First-principles data

Compound & Space group & Theory & Result \\
\hline
orthorhombic BaSrZrTiO₆ & Pmm2 & SevenNet-l3i5 (machine-learned potential) & unit cell volume 140.8 Å³; number of formula units Z 1 \\
tetragonal ScRh₂NiB & P4/mmm & rev-vdW-DF2 & unit cell volume 65.25 Å³; number of formula units Z 1 \\
chalcopyrite AgAlSe₂ & I4̄2d & PET-OMAD-S (machine-learned potential) & unit cell volume 385.2 Å³; number of atoms in the cell 16; volume per atom 24.07 Å³ \\
tetragonal YNiIrGe₂ & I4̄m2 & r2SCAN & unit cell volume 168.6 Å³; number of formula units Z 2 \\